Formula  Space group  System  Functional  Remark  Result
Mg2NiRh5B2  P4/mbm  -  DFT (r2SCAN)  -  electric field gradient V_zz at Mg -0.46 ×10²¹ V/m²; asymmetry parameter of the electric field gradient at Mg 0.12; absolute value of eQV_zz/h at the magnesium nucleus 2.22 MHz; highest Mg NQR frequency 0.665 MHz; electric field gradient V_zz at Ni 1.89 ×10²¹ V/m²; asymmetry parameter of the electric field gradient at Ni 0.00
Al4NP2As  Pmm2  +0.5% uniaxial strain along [001]  DFT-PBEsol  doubtful  orientationally averaged electronic relative permittivity ε_r,∞ 9.232; long-wavelength index of refraction (isotropic average) 3.038
NaCuPS4  I4/mcm  -  DFT (r2SCAN)  -  absolute value of eQV_zz/h at the copper nucleus 9.41 MHz; highest Cu NQR frequency 4.84 MHz; electric field gradient V_zz at P -0.66 ×10²¹ V/m²; asymmetry parameter of the electric field gradient at P 0.00; electric field gradient V_zz at S 16.5 ×10²¹ V/m²; asymmetry parameter of the electric field gradient at S 0.60
CsMnAs  P4/nmm  at 300 K  r2SCAN+rVV10  -  median phonon mean free path for heat conduction 20 nm; median group speed of heat-conducting phonon modes 1.5 km/s; median τ_ph (heat carriers) 13 ps
ZnTe(001) covered by Cu  -  -  DFT (r2SCAN)  -  interfacial energy 1.06 J/m²
junction between Hg0.5Mg0.5S0.5Te0.5 and InPSb (Sb fraction 0.5), pseudomorphic on InP0.5Sb0.5(110)  -  -  HSE06 with spin–orbit coupling  -  barrier height for holes going from Hg0.5Mg0.5S0.5Te0.5 to InP0.5Sb0.5 -0.628 eV; calculated E_g(Hg0.5Mg0.5S0.5Te0.5) 1.120 eV; calculated E_g(InP0.5Sb0.5) 0.466 eV
Ce3AmZr4O14  R-3m  -  r2SCAN+U  -  enthalpy of formation -3.83 eV atom⁻¹
Tl2Re3S6  C2/c  -  r2SCAN with spin–orbit coupling  -  SOC-induced valence-band spin splitting 0.00 meV; coefficient α of the SOC-induced valence-band spin splitting 0.00 eV Å; spin-orbit-induced spin splitting in the conduction band 0.00 meV; linear spin-splitting coefficient of the conduction band 0.00 eV Å
Na2MnCl4  Pbam  at 300 K  r2SCAN+U  -  3rd-order/2nd-order force ratio in percent for thermal displacements with classical statistics 27; percentage contribution of four-phonon processes to the scattering of heat-carrying phonons 16; tunnelling contribution as a percentage of thermal conductivity 31
NiCuAl  Cmcm  +2.4% biaxial strain in the (010) plane, other dimensions held  DFT-PBEsol  -  lowest zone-center optical phonon frequency (negative if imaginary) 83.74 cm^-1
Ra2USe4  Pbam  -  r2SCAN+rVV10  -  unsigned on-site spin magnetic moment (U, w/ SOC) 1.89 μB
Na2Fe(SO4)F3  P21/m  -  hybrid DFT (HSE06)  -  clamped-ion dielectric permittivity ε(∞) 2.40; refractive index 1.55; linear birefringence 0.080; reflectance R (hν < E_g) 0.047; electronic dipole polarizability 10.3 Å³ per formula unit
MnTiV2O6  P1  -  r2SCAN+U  -  mean Bader basin volume V_Bader of Mn 9.7 Å³; mean Bader basin volume V_Bader of Ti 7.0 Å³; mean Bader basin volume V_Bader of V 8.0 Å³; mean Bader basin volume V_Bader of O 12.1 Å³
amorphous Si39Al28Y25B8 oxynitride with 49% N  -  -  r2SCAN+rVV10  a learned potential made the glass  ρ 3.588 g/cm^3; Young modulus 149.681 GPa; average cation coordination number 4.623; bond length averaged over all bonds 1.976 Å; ΔE_f -2.270 eV atom⁻¹
Mo3Al8  C2/m  -  r2SCAN with spin–orbit coupling  The undoped crystal's own electrons and holes change the coefficient by 10 μV/K or more up to 10²⁰ per cm³ at 300 K, up to 10²¹ at 600 K and up to 10²¹ at 900 K, and the second set's often at heavier doping and lower temperature too. Those values, of which some even have their sign reversed, hang on the overlap, and on giving electrons and holes the same relaxation time. HSE06 gives these bands a gap of 0.18 eV  S (undoped, highest-σ direction, 300 K) -49 μV/K; S (undoped, highest-σ direction, 600 K) -67 μV/K; S (undoped, highest-σ direction, 900 K) -77 μV/K; Seebeck coefficient S of the undoped material at room temperature along the axis of second-highest conductivity -4 μV/K; Seebeck coefficient S of the undoped material at 600 K along the axis of second-highest conductivity -31 μV/K; Seebeck coefficient S of the undoped material at 900 K along the axis of second-highest conductivity -52 μV/K
RhCu  R-3m  -  DFT (r2SCAN)  -  mean Rh spin magnetic moment including the spin polarization it induces 0.38 μB
cubic LaSe(100) contact to chalcopyrite MgGeAs2(110), coincidence cell 2  -  -  r2SCAN+rVV10 with HSE06 band edges  this method failed a lab check: a barrier's change between two metals on one substrate  Schottky barrier height for electrons 0.474 eV; Schottky barrier height for holes 1.04 eV
Rb3KCaCl6  R-3c  -  r2SCAN+rVV10  -  ⟨q_Bader⟩(Rb) 0.86 e; ⟨q_Bader⟩(K) 0.85 e; ⟨q_Bader⟩(Ca) 1.57 e; ⟨q_Bader⟩(Cl) -0.84 e
CdHgZn4S2Te4  C222  -  DFT-PBEsol  -  enthalpy of formation -0.42 eV atom⁻¹
MgCdZn2S4  I-42m  -  DFT (r2SCAN)  signs depend on the cell's orientation  e14 0.26 C m⁻²; e36 0.18 C m⁻²
MgRh3In2  Cmmm  -  DFT (r2SCAN)  -  electron occupation of the 4d subshell per rhodium atom 8.6; normalized first moment of the occupied Rh 4d projected density of states about E_F -2.16 eV; electron occupation of the 5s subshell per indium atom 1.0; normalized first moment of the occupied In 5s projected density of states about E_F -6.57 eV; electron occupation of the 5p subshell per indium atom 2.1; normalized first moment of the occupied In 5p projected density of states about E_F -3.72 eV
KBa2AlO4  P213  -  DFT (r2SCAN)  -  mass density 4.75 g/cm^3; cohesive energy (E_coh) 5.24 eV atom⁻¹
KPr(SO4)2  P-1  -  DFT (r2SCAN)  -  energy separation ΔE to the next valence band 0.03 eV
SrMg2Ta2O8  R3m  on the lattice of SrMg2V2O8  HSE06+BSE  -  refractive index at 589 nm including excitonic effects 2.002
Cd3PBrI2  Pm  +1.5% uniaxial strain along [010], other dimensions held  DFT-PBEsol  -  lowest zone-center optical phonon frequency (negative if imaginary) 24.35 cm^-1; orientationally averaged electronic relative permittivity ε_r,∞ 5.510; long-wavelength index of refraction (isotropic average) 2.347
MnGaAlSe4  I-4  -  GW (G₀W₀@r2SCAN)  -  calculated E_g 3.47 eV
C14H24N6O12S2Zn  P-1  -  r2SCAN+rVV10  -  energy separation ΔE to the next valence band 0.01 eV
ZrTiAl6  P4/nmm  2 + 2 superlattice  DFT (LDA)  -  Debye temperature from elastic constants 631.2 K
Ni2Pd4Cu3  C2/m  -  DFT (r2SCAN)  -  intraband plasma frequency 5.21 eV; rms Fermi velocity ⟨v_F²⟩^(1/2) 4.65 ×10⁵ m/s; ρλ 10.4 ×10⁻¹⁶ Ω m²; ω_p,min 4.50 eV; plasma frequency along the direction where it is highest 6.06 eV; figure of merit ρλ along the optimal transport axis 6.74 ×10⁻¹⁶ Ω m²
TiCuAl2  P4/mmm  -  hybrid DFT (HSE06)  without LO-TO splitting  ω_max(Γ) 378 cm^-1
PdSeO3  P21/m  F on O's site, site 4f at 0.3 0.54 0.29  DD-RSH-CAM  -  (+1/0) defect level above the top of the valence band 2.24 eV; (+1/0) defect level below the bottom of the conduction band 2.25 eV; (0/-1) defect level above the top of the valence band 2.81 eV; (0/-1) defect level below the bottom of the conduction band 1.67 eV
(001)-oriented beta-K2SO4-type rubidium tetrachlorocobaltate surface  -  Rb-terminated, with 2 Cl, pattern: 1 of 2 that end so beneath  r2SCAN+U+rVV10  -  E_surf 0.18 J/m²